Crystal, Space group, Functional, Remark, Result, expt.
cesium tin iodide, Pnma, r2SCAN+rVV10, -, energy above hull 15 meV/atom; cohesive energy 2.78 eV/atom; density 4.61 g/cm³; formation energy with spin-orbit coupling -1.038 eV/atom, -
RbNbSi3O9, P-6c2, r2SCAN, -, energy above hull 0.0 meV/atom; cohesive energy 6.29 eV/atom; density 3.36 g/cm³, -
K8TiP4, Fd-3m, r2SCAN+rVV10, -, energy above hull 0.0 meV/atom; cohesive energy 2.61 eV/atom; density 1.95 g/cm³, -
Li4OsTcO6, C2, r2SCAN, -, energy above hull 38 meV/atom; cohesive energy 4.96 eV/atom; density 6.41 g/cm³; formation energy with spin-orbit coupling -1.822 eV/atom, -
BiOAt, P4/nmm, r2SCAN+rVV10, -, energy above hull 0.0 meV/atom; density 9.36 g/cm³; formation energy with spin-orbit coupling -0.797 eV/atom, -
C13H12BrN3O4, Cc, r2SCAN+rVV10, -, energy above hull 363 meV/atom; cohesive energy 4.87 eV/atom; density 1.75 g/cm³, -
KAcPtO3, C2/m, r2SCAN, -, energy above hull 28 meV/atom; cohesive energy 5.22 eV/atom; density 8.27 g/cm³; formation energy with spin-orbit coupling -2.115 eV/atom, -
FrLiNd2O4, Cmcm, r2SCAN, 4f levels left out, energy above hull 0.0 meV/atom; density 7.02 g/cm³; formation energy with spin-orbit coupling -2.845 eV/atom, -
Bi2CuRuO6, P21/c, r2SCAN, -, energy above hull 81 meV/atom; cohesive energy 4.27 eV/atom; density 9.06 g/cm³; formation energy with spin-orbit coupling -0.997 eV/atom, -
HfSnGe2O7, C2, r2SCAN, -, energy above hull 90 meV/atom; cohesive energy 5.60 eV/atom; density 6.18 g/cm³; formation energy with spin-orbit coupling -2.206 eV/atom, -
Ag2PdF5, Immm, r2SCAN, -, energy above hull 7 meV/atom; cohesive energy 3.14 eV/atom; density 6.14 g/cm³, -
KCaF3, Pm-3m, r2SCAN, -, energy above hull 30 meV/atom; cohesive energy 4.80 eV/atom; density 2.62 g/cm³, "KCaF3 (Pnma): density 2.67 g/cm³ (single crystal, laser host, lightly Yb-doped)"
CsCeSn2Br8, P-1, r2SCAN+U, -, energy above hull 64 meV/atom; density 3.95 g/cm³, -
Ca3DySb3, Cc, r2SCAN+rVV10, 4f levels left out, energy above hull 0.0 meV/atom; density 5.25 g/cm³; formation energy with spin-orbit coupling -1.288 eV/atom, -
Tb6TcO12, R-3, r2SCAN, 4f levels left out, energy above hull 0.0 meV/atom; density 7.98 g/cm³; net moment without 4f moments 1 μB per formula unit, -
Tb2S3, Pnma, r2SCAN, 4f levels left out, energy above hull 0.0 meV/atom; density 6.31 g/cm³, density 6.28 g/cm³ (orthorhombic)
Ca2CuF6, Cmce, r2SCAN+U, -, energy above hull 4 meV/atom; density 3.71 g/cm³, -
LiScUSe4, Imma, r2SCAN+rVV10, -, energy above hull 34 meV/atom; cohesive energy 4.90 eV/atom; density 5.46 g/cm³; formation energy with spin-orbit coupling -1.666 eV/atom, -
ScInSe2, R3m, r2SCAN+rVV10, -, energy above hull 46 meV/atom; cohesive energy 4.42 eV/atom; density 5.26 g/cm³, -
Mg2FeO4, Cmmm, r2SCAN+U, -, energy above hull 65 meV/atom; density 3.92 g/cm³, -
Na3PaSe4, Cmmm, r2SCAN+rVV10, -, energy above hull 28 meV/atom; cohesive energy 4.13 eV/atom; density 5.03 g/cm³; formation energy with spin-orbit coupling -1.508 eV/atom, -
silicon disulfide, Pna21, r2SCAN, -, energy above hull 49 meV/atom; cohesive energy 4.24 eV/atom; density 2.30 g/cm³, "SiS2 (Ibam): cohesive energy 4.21 eV per atom (heats of formation); SiS2 (orthorhombic, Ibam): density 2.02 g/cm³"
KNa3Ag2P2, Pm, r2SCAN, -, energy above hull 26 meV/atom; cohesive energy 2.48 eV/atom; density 3.43 g/cm³, -
Mn3O4F2, C2/m, r2SCAN+U, -, energy above hull 40 meV/atom; density 4.80 g/cm³, -